DFT results

formula & space group & system & functional & remark & enthalpy of formation [eV per atom] \\
\hline
ilmenite-type VCuO$_3$ & No. 148 & - & DFT-HSE06 & - & -1.74 \\
Ir$_3$CoLa$_2$As$_4$ & No. 115 & - & DFT-r2SCAN & - & -0.86 \\
GaY$_3$O$_6$ & No. 148 & - & r2SCAN+rVV10 & - & -3.46 \\
Zr$_2$Hf$_2$C$_2$SeS & No. 187 & periodic 1/1 multilayer & DFT-PBEsol & - & -1.39 \\
Ga$_4$Mn$_3$TiCo$_8$ & No. 221 & - & DFT (LDA) & doubtful: it includes the strain energy of another functional's geometry & -0.32 \\
TlLiKSb & No. 160 & - & DFT-PBEsol & - & -0.37 \\
ReMoS$_4$ & No. 187 & - & DFT (LDA) & - & -0.78 \\
ZnIrMg & No. 107 & - & DFT (LDA) & - & -0.29 \\
Zr2N2S & P63/mmc & - & r2SCAN+rVV10 & - & -2.04 \\
Ag$_3$Au$_8$ & No. 12 & - & DFT-PBEsol & - & -0.05 \\
KGeBS$_4$ & No. 4 & - & DFT-r2SCAN & - & -0.77 \\
CeAgO & P4/nmm & - & DFT-HSE06 & - & -2.26 \\
Ca3Ga2Al3 & P63/mmc & - & DFT-r2SCAN & - & -0.45 \\
PtNiGe$_4$ & No. 10 & periodic 1/1 multilayer & DFT-HSE06 & - & -0.26 \\
LiInO2 & R-3m & - & DFT-r2SCAN & - & -1.97 \\
Zn$_8$Sb & No. 139 & - & DFT-r2SCAN & - & 0.12 \\
CoUPbBaO$_6$ & No. 129 & - & DFT-r2SCAN & - & -2.44 \\
NbGe$_5$ & No. 63 & - & DFT-r2SCAN & - & 0.05 \\
Mo7Co & R-3m & - & DFT (LDA) & not the ground state; doubtful: it includes the strain energy of another functional's geometry & 0.13 \\
SnNi$_2$Hf$_2$Ge & No. 115 & - & r2SCAN+rVV10 & - & -0.73 \\
Na$_6$H$_2$ClF$_3$ & No. 8 & - & DFT-PBEsol & - & -1.69 \\
CsHg & P-1 & - & DFT-PBEsol & - & -0.22 \\
Ti$_4$SSe$_7$ & No. 156 & - & DFT (LDA) & doubtful: it includes the strain energy of another functional's geometry & -1.14 \\
Ca2PdNiZn & Imm2 & - & DFT (LDA) & - & -0.48 \\